Ru4Ag3Te8SBr in Pmn21 by r2SCAN+rVV10 => unit cell volume 763.6 Å³, number of formula units Z 2, volume per atom 22.46 Å³
MoSi2-type Ti2Zn in I4/mmm by DFT (r2SCAN) => unit cell volume 96.48 Å³, number of formula units Z 2
Ga2Al4SbAs5 in R3 by DFT (r2SCAN) => unit cell volume (hexagonal axes) 858.8 Å³, number of formula units Z 3
Zn3HgS2Se2 in P3m1 by LAK => unit cell volume (8 atoms) 189.8 Å³, volume per atom 23.72 Å³
InNiTlI6 in P4/nbm by r2SCAN+U => unit cell volume (Z = 2) 1094 Å³, volume per atom 60.77 Å³
BiYAg2S4 in R-3m by r2SCAN+rVV10 => unit cell volume (hexagonal axes, Z = 3) 514.8 Å³
BeLi6Si2 in P3m1 by DFT (r2SCAN) => unit cell volume 120.6 Å³, number of formula units Z 1, volume per atom 13.40 Å³
MoRe2O9 in P4/mmm by PET-OMat-S (machine-learned potential) => unit cell volume 164.5 Å³, number of formula units Z 1
MgCs2Br4 in Pnma by DFT (r2SCAN) => unit cell volume (28 atoms) 1130 Å³
CeTl2KCl6 in P21/c by r2SCAN+U => unit cell volume 659.8 Å³, number of atoms in the cell 20, volume per atom 32.99 Å³
SnNb5 in Cmmm by DFT (PBEsol) => unit cell volume (12 atoms) 216.3 Å³, volume per atom 18.02 Å³
chalcopyrite LiGaTe2 in I-42d by r2SCAN+rVV10 => unit cell volume (16 atoms) 471.7 Å³